We ran r2SCAN on LaAg5Al7 in Imm2, #44 and found that its per-atom electron population of the occupied Al(3p) states is 2.3 and its centre of gravity of the occupied Al 3p states with respect to the Fermi energy is -3.74 eV.
When CuMn2CrO6 in P1 is calculated with r2SCAN+U, the per-atom electron population of the occupied O(2p) states is 5.0 and the barycentre of the filled part of the O 2p band referenced to the valence band edge Ev is -4.16 eV.
When CsNa3P4O12·4H2O in Imm2, #44 is calculated with r2SCAN, the per-atom electron population of the occupied O(2p) states is 5.0 and the barycentre of the filled part of the O 2p band referenced to the valence band edge Ev is -2.49 eV.
When K2GeTe3O12 in R-3m is calculated with r2SCAN, the per-atom electron population of the occupied Te(5s) states is 0.7, the barycentre of the filled part of the Te 5s band referenced to the valence band edge Ev is -10.06 eV, the per-atom electron population of the occupied Te(5p) states is 1.3, the barycentre of the filled part of the Te 5p band referenced to the valence band edge Ev is -5.92 eV, the per-atom electron population of the occupied O(2p) states is 5.0 and the barycentre of the filled part of the O 2p band referenced to the valence band edge Ev is -2.55 eV.
When LaNiZn2Al in Imm2 is calculated with r2SCAN, the per-atom electron population of the occupied La(5d) states is 2.5, the centre of gravity of the occupied La 5d states with respect to the Fermi energy is -2.20 eV, the per-atom electron population of the occupied La(4f) states is 0.2, the centre of gravity of the occupied La 4f states with respect to the Fermi energy is -1.43 eV, the per-atom electron population of the occupied Ni(3d) states is 8.9 and the centre of gravity of the occupied Ni 3d states with respect to the Fermi energy is -1.76 eV.
When TaV14W in Cmmm, #65 is calculated with r2SCAN, the per-atom electron population of the occupied Ta(5d) states is 4.2, the centre of gravity of the occupied Ta 5d states with respect to the Fermi energy is -1.97 eV, the per-atom electron population of the occupied V(3d) states is 4.0, the centre of gravity of the occupied V 3d states with respect to the Fermi energy is -1.40 eV, the per-atom electron population of the occupied W(5d) states is 5.1 and the centre of gravity of the occupied W 5d states with respect to the Fermi energy is -2.17 eV.
We ran r2SCAN on ZnInPS in R3m, #160 and found that its per-atom electron population of the occupied Zn(3d) states is 10, its barycentre of the filled part of the Zn 3d band referenced to the valence band edge Ev is -6.86 eV, its per-atom electron population of the occupied In(5s) states is 1.0, its barycentre of the filled part of the In 5s band referenced to the valence band edge Ev is -6.31 eV, its per-atom electron population of the occupied In(5p) states is 1.7 and its per-atom electron population of the occupied P(3p) states is 4.1.
When La2CuRhO6 in P21/m, #11 is calculated with r2SCAN+U, the per-atom electron population of the occupied Rh(4d) states is 7.0, the centre of gravity of the occupied Rh 4d states with respect to the Fermi energy is -3.27 eV, the per-atom electron population of the occupied O(2p) states is 4.8 and the centre of gravity of the occupied O 2p states with respect to the Fermi energy is -3.09 eV.
We ran r2SCAN+rVV10 on C3H10CuO8 in P-1, #2 and found that its per-atom electron population of the occupied O(2p) states is 4.9 and its barycentre of the filled part of the O 2p band referenced to the valence band edge Ev is -4.56 eV.
When Ce2AmBi3 in P-3m1 is calculated with r2SCAN+rVV10, the per-atom electron population of the occupied Ce(5d) states is 1.9, the per-atom electron population of the occupied Ce(4f) states is 1.2, the centre of gravity of the occupied Ce 4f states with respect to the Fermi energy is -0.16 eV, the per-atom electron population of the occupied Am(6d) states is 1.9, the per-atom electron population of the occupied Am(5f) states is 6.6 and the centre of gravity of the occupied Am 5f states with respect to the Fermi energy is -0.44 eV.
When gadolinium molybdate in Pba2, #32 is calculated with r2SCAN, the per-atom electron population of the occupied O(2p) states is 4.7 and the barycentre of the filled part of the O 2p band referenced to the valence band edge Ev is -1.84 eV.
We ran r2SCAN+U on BiCrBO5 in C2/c, #15 and found that its per-atom electron population of the occupied Bi(6s) states is 1.8, its centre of gravity of the occupied Bi 6s states with respect to the Fermi energy is -8.65 eV, its per-atom electron population of the occupied Bi(6p) states is 1.2, its centre of gravity of the occupied Bi 6p states with respect to the Fermi energy is -4.72 eV, its per-atom electron population of the occupied Cr(3d) states is 4.0 and its centre of gravity of the occupied Cr 3d states with respect to the Fermi energy is -3.50 eV.
When YbZrSi2O7 in C2 is calculated with r2SCAN, the per-atom electron population of the occupied Yb(5d) states is 0.8, the barycentre of the filled part of the Yb 5d band referenced to the valence band edge Ev is -7.28 eV, the per-atom electron population of the occupied Yb(4f) states is 13.8, the barycentre of the filled part of the Yb 4f band referenced to the valence band edge Ev is -0.07 eV, the per-atom electron population of the occupied Zr(4d) states is 1.7 and the barycentre of the filled part of the Zr 4d band referenced to the valence band edge Ev is -7.72 eV.
When AcAlTeO6 in P-31c is calculated with r2SCAN, the per-atom electron population of the occupied Te(5s) states is 0.7, the barycentre of the filled part of the Te 5s band referenced to the valence band edge Ev is -8.61 eV, the per-atom electron population of the occupied Te(5p) states is 1.3, the barycentre of the filled part of the Te 5p band referenced to the valence band edge Ev is -4.78 eV, the per-atom electron population of the occupied O(2p) states is 5.0 and the barycentre of the filled part of the O 2p band referenced to the valence band edge Ev is -1.94 eV.
We ran r2SCAN on TiPt4In in Cmcm, #63 and found that its per-atom electron population of the occupied In(5p) states is 2.0 and its centre of gravity of the occupied In 5p states with respect to the Fermi energy is -3.58 eV.
When ZrCuAgIn in F-43m is calculated with r2SCAN, the per-atom electron population of the occupied Zr(4d) states is 3.3, the centre of gravity of the occupied Zr 4d states with respect to the Fermi energy is -2.56 eV, the per-atom electron population of the occupied Cu(3d) states is 9.7, the centre of gravity of the occupied Cu 3d states with respect to the Fermi energy is -3.54 eV, the per-atom electron population of the occupied Ag(4d) states is 9.7 and the centre of gravity of the occupied Ag 4d states with respect to the Fermi energy is -6.05 eV.
We ran r2SCAN+rVV10 on Cs2AgVSe4 in Fddd and found that its per-atom electron population of the occupied Se(4p) states is 4.7 and its barycentre of the filled part of the Se 4p band referenced to the valence band edge Ev is -2.01 eV.
We ran r2SCAN on Sc4CuZn in P4/mmm, #123 and found that its per-atom electron population of the occupied Sc(3d) states is 2.0, its centre of gravity of the occupied Sc 3d states with respect to the Fermi energy is -1.17 eV, its per-atom electron population of the occupied Cu(3d) states is 9.7, its centre of gravity of the occupied Cu 3d states with respect to the Fermi energy is -3.35 eV, its per-atom electron population of the occupied Zn(3d) states is 9.9 and its centre of gravity of the occupied Zn 3d states with respect to the Fermi energy is -7.21 eV.
We ran r2SCAN on La2YHfN4 in P2/m and found that its per-atom electron population of the occupied Hf(5d) states is 2.0, its centre of gravity of the occupied Hf 5d states with respect to the Fermi energy is -3.43 eV, its per-atom electron population of the occupied N(2p) states is 4.1 and its centre of gravity of the occupied N 2p states with respect to the Fermi energy is -3.09 eV.
We ran r2SCAN on Y5Rh2Ge in I4/mcm, #140 and found that its per-atom electron population of the occupied Y(4d) states is 2.0, its centre of gravity of the occupied Y 4d states with respect to the Fermi energy is -1.96 eV, its per-atom electron population of the occupied Rh(4d) states is 8.4, its centre of gravity of the occupied Rh 4d states with respect to the Fermi energy is -2.60 eV, its per-atom electron population of the occupied Ge(4s) states is 1.4 and its centre of gravity of the occupied Ge 4s states with respect to the Fermi energy is -8.38 eV.
We ran r2SCAN on Yb2Zn17 in R-3m and found that its per-atom electron population of the occupied Yb(5d) states is 3.2, its centre of gravity of the occupied Yb 5d states with respect to the Fermi energy is -2.90 eV, its per-atom electron population of the occupied Yb(4f) states is 13.7, its centre of gravity of the occupied Yb 4f states with respect to the Fermi energy is -0.31 eV, its per-atom electron population of the occupied Zn(3d) states is 10 and its centre of gravity of the occupied Zn 3d states with respect to the Fermi energy is -7.74 eV.
We ran r2SCAN on HoNi2B2C in I4/mmm and found that its per-atom electron population of the occupied Ho(5d) states is 2.0, its centre of gravity of the occupied Ho 5d states with respect to the Fermi energy is -4.15 eV, its per-atom electron population of the occupied Ni(3d) states is 8.8, its centre of gravity of the occupied Ni 3d states with respect to the Fermi energy is -2.64 eV, its per-atom electron population of the occupied B(2p) states is 2.6 and its centre of gravity of the occupied B 2p states with respect to the Fermi energy is -4.98 eV.
When dysprosium ruthenate in Fd-3m, #227 is calculated with r2SCAN, the per-atom electron population of the occupied Dy(5d) states is 1.1, the barycentre of the filled part of the Dy 5d band referenced to the valence band edge Ev is -4.73 eV, the per-atom electron population of the occupied Ru(4d) states is 5.9, the barycentre of the filled part of the Ru 4d band referenced to the valence band edge Ev is -3.60 eV, the per-atom electron population of the occupied O(2p) states is 4.9 and the barycentre of the filled part of the O 2p band referenced to the valence band edge Ev is -4.30 eV.
When RbAgCoBr5 in C2/c is calculated with r2SCAN+U+rVV10, the per-atom electron population of the occupied Br(4p) states is 5.5 and the barycentre of the filled part of the Br 4p band referenced to the valence band edge Ev is -1.89 eV.